Al4Si3N8 [R3m], temperature: 300, grain: 20 | r2SCAN meta-GGA | lattice thermal conductivity in its best direction at 300 K by the Boltzmann equation in r2SCAN 92.07 W/(m K) | mean lattice thermal conductivity with one isotope of each element at 300 K by the Boltzmann equation in r2SCAN 91.95 W/(m K) | share of the heat-carrying phonons' scattering that is by four-phonon collisions at 300 K by the Boltzmann equation in r2SCAN 1.4 % | free path beyond which half of the heat is carried at 300 K by the Boltzmann equation in r2SCAN 168.3 nm | lattice thermal conductivity along a at 300 K by the Boltzmann equation in r2SCAN 92.07 W/(m K) | lattice thermal conductivity along b at 300 K by the Boltzmann equation in r2SCAN 92.07 W/(m K)
ZrSe2 [P-3m1], temperature: 300 | r²SCAN+rVV10 | lattice thermal conductivity in its best direction at 300 K by the Boltzmann equation in r2SCAN 11.04 W/(m K) | mean lattice thermal conductivity with one isotope of each element at 300 K by the Boltzmann equation in r2SCAN 8.24 W/(m K) | share of the heat-carrying phonons' scattering that is by four-phonon collisions at 300 K by the Boltzmann equation in r2SCAN 6.5 % | free path beyond which half of the heat is carried at 300 K by the Boltzmann equation in r2SCAN 53.2 nm | lattice thermal conductivity along a at 300 K by the Boltzmann equation in r2SCAN 11.04 W/(m K) | lattice thermal conductivity along b at 300 K by the Boltzmann equation in r2SCAN 11.04 W/(m K)
Bi2MgO6 [Pbcn], temperature: 300, grain: 50 | r2SCAN meta-GGA | lattice thermal conductivity in its best direction at 300 K by the Boltzmann equation in r2SCAN 11.77 W/(m K) | mean lattice thermal conductivity with one isotope of each element at 300 K by the Boltzmann equation in r2SCAN 10.11 W/(m K) | share of the heat-carrying phonons' scattering that is by four-phonon collisions at 300 K by the Boltzmann equation in r2SCAN 3.1 % | free path beyond which half of the heat is carried at 300 K by the Boltzmann equation in r2SCAN 93.2 nm | lattice thermal conductivity along a at 300 K by the Boltzmann equation in r2SCAN 10.98 W/(m K) | lattice thermal conductivity along b at 300 K by the Boltzmann equation in r2SCAN 7.38 W/(m K)
KBaSnNbO6 [F-43m], temperature: 300 | r2SCAN meta-GGA | lattice thermal conductivity in its best direction at 300 K by the Boltzmann equation in r2SCAN 9.04 W/(m K) | mean lattice thermal conductivity with one isotope of each element at 300 K by the Boltzmann equation in r2SCAN 9.15 W/(m K) | share of the heat-carrying phonons' scattering that is by four-phonon collisions at 300 K by the Boltzmann equation in r2SCAN 8.0 % | free path beyond which half of the heat is carried at 300 K by the Boltzmann equation in r2SCAN 22.1 nm | lattice thermal conductivity along a at 300 K by the Boltzmann equation in r2SCAN 9.04 W/(m K) | lattice thermal conductivity along b at 300 K by the Boltzmann equation in r2SCAN 9.04 W/(m K)
CuGaSnS4 [I-4] | r²SCAN+rVV10 | lattice thermal conductivity in its best direction at 300 K by the Boltzmann equation in r2SCAN 11.93 W/(m K)
AuScS2 [R-3m] | r2SCAN meta-GGA | lattice thermal conductivity in its best direction at 300 K by the Boltzmann equation in r2SCAN 9.49 W/(m K)
Be6SiO8 [I-42m], temperature: 300 | r2SCAN meta-GGA | lattice thermal conductivity in its best direction at 300 K by the Boltzmann equation in r2SCAN 103.16 W/(m K) | mean lattice thermal conductivity with one isotope of each element at 300 K by the Boltzmann equation in r2SCAN 102.14 W/(m K) | share of the heat-carrying phonons' scattering that is by four-phonon collisions at 300 K by the Boltzmann equation in r2SCAN 2.0 % | free path beyond which half of the heat is carried at 300 K by the Boltzmann equation in r2SCAN 98.2 nm | lattice thermal conductivity along a at 300 K by the Boltzmann equation in r2SCAN 103.16 W/(m K) | lattice thermal conductivity along b at 300 K by the Boltzmann equation in r2SCAN 103.16 W/(m K)
CsRb2Ag2GaS4 [P2_1/c], temperature: 300 | r²SCAN+rVV10 | lattice thermal conductivity in its best direction at 300 K by the Boltzmann equation in r2SCAN 0.32 W/(m K) | mean lattice thermal conductivity with one isotope of each element at 300 K by the Boltzmann equation in r2SCAN 0.28 W/(m K) | share of the heat-carrying phonons' scattering that is by four-phonon collisions at 300 K by the Boltzmann equation in r2SCAN 24.9 % | free path beyond which half of the heat is carried at 300 K by the Boltzmann equation in r2SCAN 1.2 nm | lattice thermal conductivity along a at 300 K by the Boltzmann equation in r2SCAN 0.30 W/(m K) | lattice thermal conductivity along b at 300 K by the Boltzmann equation in r2SCAN 0.32 W/(m K)
Ga5As3Te3 [Cm], temperature: 300 | r²SCAN+rVV10 | lattice thermal conductivity in its best direction at 300 K by the Boltzmann equation in r2SCAN 8.80 W/(m K) | mean lattice thermal conductivity with one isotope of each element at 300 K by the Boltzmann equation in r2SCAN 8.22 W/(m K) | share of the heat-carrying phonons' scattering that is by four-phonon collisions at 300 K by the Boltzmann equation in r2SCAN 6.4 % | free path beyond which half of the heat is carried at 300 K by the Boltzmann equation in r2SCAN 120.9 nm | lattice thermal conductivity along a at 300 K by the Boltzmann equation in r2SCAN 8.09 W/(m K) | lattice thermal conductivity along b at 300 K by the Boltzmann equation in r2SCAN 7.31 W/(m K)
Zn2AuInSn2Te8 [P222] | r²SCAN+rVV10 | lattice thermal conductivity in its best direction at 300 K by the Boltzmann equation in r2SCAN 1.18 W/(m K)
Li2LuYFe2H12 [P-4m2], temperature: 300 | r2SCAN meta-GGA | lattice thermal conductivity in its best direction at 300 K by the Boltzmann equation in r2SCAN 4.39 W/(m K) | mean lattice thermal conductivity with one isotope of each element at 300 K by the Boltzmann equation in r2SCAN 4.20 W/(m K) | share of the heat-carrying phonons' scattering that is by four-phonon collisions at 300 K by the Boltzmann equation in r2SCAN 12.0 % | free path beyond which half of the heat is carried at 300 K by the Boltzmann equation in r2SCAN 36.6 nm | lattice thermal conductivity along a at 300 K by the Boltzmann equation in r2SCAN 4.39 W/(m K) | lattice thermal conductivity along b at 300 K by the Boltzmann equation in r2SCAN 4.39 W/(m K)
4H-SnS2 [P63mc] | r²SCAN+rVV10 | lattice thermal conductivity in its best direction at 300 K by the Boltzmann equation in r2SCAN 15.90 W/(m K)
AlN [F-43m], temperature: 300 | r2SCAN meta-GGA | lattice thermal conductivity in its best direction at 300 K by the Boltzmann equation in r2SCAN 312.63 W/(m K) | mean lattice thermal conductivity with one isotope of each element at 300 K by the Boltzmann equation in r2SCAN 312.96 W/(m K) | share of the heat-carrying phonons' scattering that is by four-phonon collisions at 300 K by the Boltzmann equation in r2SCAN 2.0 % | free path beyond which half of the heat is carried at 300 K by the Boltzmann equation in r2SCAN 170.2 nm | lattice thermal conductivity along a at 300 K by the Boltzmann equation in r2SCAN 312.63 W/(m K) | lattice thermal conductivity along b at 300 K by the Boltzmann equation in r2SCAN 312.63 W/(m K); vs experiment: AlN (2H, P63mc): thermal conductivity 2.85 W/(cm K), or 285 W/(m K)
Sr2Bi2O5 [Pnma] | r2SCAN meta-GGA | lattice thermal conductivity in its best direction at 300 K by the Boltzmann equation in r2SCAN 3.84 W/(m K)
TlBiS4 [Pcca], temperature: 300 | r²SCAN+rVV10 | lattice thermal conductivity in its best direction at 300 K by the Boltzmann equation in r2SCAN 0.96 W/(m K) | mean lattice thermal conductivity with one isotope of each element at 300 K by the Boltzmann equation in r2SCAN 0.77 W/(m K) | share of the heat-carrying phonons' scattering that is by four-phonon collisions at 300 K by the Boltzmann equation in r2SCAN 14.0 % | free path beyond which half of the heat is carried at 300 K by the Boltzmann equation in r2SCAN 5.2 nm | lattice thermal conductivity along a at 300 K by the Boltzmann equation in r2SCAN 0.96 W/(m K) | lattice thermal conductivity along b at 300 K by the Boltzmann equation in r2SCAN 0.52 W/(m K)
Sr6Y2Al4O15 [C2] | r2SCAN meta-GGA | lattice thermal conductivity in its best direction at 300 K by the Boltzmann equation in r2SCAN 1.29 W/(m K)
LiGa3SnP4 [P3m1] | r²SCAN+rVV10 | lattice thermal conductivity in its best direction at 300 K by the Boltzmann equation in r2SCAN 14.34 W/(m K)
InGa4N5 [P2_1] | r2SCAN meta-GGA | lattice thermal conductivity in its best direction at 300 K by the Boltzmann equation in r2SCAN 81.98 W/(m K)